DFT results

Q: What does r²SCAN give for CaAg<sub>10</sub>Ga<sub>2</sub> (No. 69)?
A: The Ca 3d projected DOS at the Fermi level (states/eV per Ca atom) is 0.32, the Ag 4d projected DOS at the Fermi level (states/eV per Ag atom) is 0.042, the Ga 4s projected DOS at the Fermi level (states/eV per Ga atom) is 0.067 and the Ga 4p projected DOS at the Fermi level (states/eV per Ga atom) is 0.44.

Task: estimate the r²SCAN result for RuSbTe (Pmn21).
Answer: Ru 4d projected DOS at the Fermi level (states/eV per Ru atom) 0.83, Sb 5s projected DOS at the Fermi level (states/eV per Sb atom) 0.019, Sb 5p projected DOS at the Fermi level (states/eV per Sb atom) 0.24, Te 5s projected DOS at the Fermi level (states/eV per Te atom) 0.018 and Te 5p projected DOS at the Fermi level (states/eV per Te atom) 0.27

Task: estimate the r2SCAN+rVV10 result for Ag<sub>2</sub>MgInTe<sub>4</sub> (No. 82).
Answer: Ag 4d projected DOS at the Fermi level (states/eV per Ag atom) 0.36, In 5s projected DOS at the Fermi level (states/eV per In atom) 0.011, In 5p projected DOS at the Fermi level (states/eV per In atom) 0.056, Te 5s projected DOS at the Fermi level (states/eV per Te atom) 0.007 and Te 5p projected DOS at the Fermi level (states/eV per Te atom) 0.93

Q: What does r²SCAN give for Ti<sub>2</sub>Zn<sub>2</sub>Sn (No. 65)?
A: The Ti 3d projected DOS at the Fermi level (states/eV per Ti atom) is 0.83, the Zn 3d projected DOS at the Fermi level (states/eV per Zn atom) is 0.012, the Sn 5s projected DOS at the Fermi level (states/eV per Sn atom) is 0.011 and the Sn 5p projected DOS at the Fermi level (states/eV per Sn atom) is 0.077.

Task: estimate the r²SCAN result for Au4AlP10 (R3m).
Answer: Au 5d projected DOS at the Fermi level (states/eV per Au atom) 0.29, Al 3p projected DOS at the Fermi level (states/eV per Al atom) 0.082 and P 3p projected DOS at the Fermi level (states/eV per P atom) 0.22

Task: estimate the r²SCAN result for MnNiAs<sub>2</sub> (No. 31).
Answer: Mn 3d projected DOS at the Fermi level (states/eV per Mn atom) 0.43, Ni 3d projected DOS at the Fermi level (states/eV per Ni atom) 0.52, As 4s projected DOS at the Fermi level (states/eV per As atom) 0.044 and As 4p projected DOS at the Fermi level (states/eV per As atom) 0.31

Q: What does r²SCAN give for Ce2Rh6H (Fm-3m)?
A: The Ce 5d projected DOS at the Fermi level (states/eV per Ce atom) is 0.38, the Ce 4f projected DOS at the Fermi level (states/eV per Ce atom) is 0.36, the Rh 4d projected DOS at the Fermi level (states/eV per Rh atom) is 0.78 and the H 1s projected DOS at the Fermi level (states/eV per H atom) is 0.014.

Task: estimate the r²SCAN result for Ca<sub>3</sub>AgSn<sub>3</sub> (No. 12).
Answer: Ca 3d projected DOS at the Fermi level (states/eV per Ca atom) 0.19, Ag 4d projected DOS at the Fermi level (states/eV per Ag atom) 0.054, Sn 5s projected DOS at the Fermi level (states/eV per Sn atom) 0.011 and Sn 5p projected DOS at the Fermi level (states/eV per Sn atom) 0.31